Computed values

Task: estimate the r²SCAN result for C$_{2}$P$_{2}$Ti$_{3}$V (space group P3m1).
Answer: volume of the conventional unit cell (Z = 1) 97.22 Å³

Q: What does r²SCANh give for O$_{13}$Pb$_{4}$Sn$_{2}$TeTi (space group P2$_{1}$)?
A: The cell volume (42 atoms) is 581.7 Å³.

Task: estimate the r²SCAN result for MAX-phase AlNTi$_{2}$.
Answer: unit-cell volume 105.0 Å³ and number of atoms in the cell 8

Task: estimate the r²SCAN result for MoCo (space group P4/mmm).
Answer: cell volume V 25.34 Å³ and number of atoms in the cell 2

Task: estimate the PET-OMAD-S (machine-learned potential) result for Ga4P3As (space group I-42m).
Answer: cell volume (16 atoms) 331.4 Å³

Q: What does r²SCAN give for BeNb$_{2}$O$_{4}$ (space group P6$_{3}$/mmc)?
A: The unit cell volume is 292.3 Å³ and the number of atoms in the cell is 28.

Q: What does r²SCAN give for B$_{7}$SiTaTi$_{3}$ (space group Cmcm)?
A: The cell volume is 445.4 Å³ and the number of formula units Z is 4.

Q: What does r²SCAN give for Au$_{9}$CrSc$_{2}$ (space group P4/mmm)?
A: The conventional cell volume is 215.1 Å³, the number of formula units Z is 1 and the volume per atom is 17.92 Å³.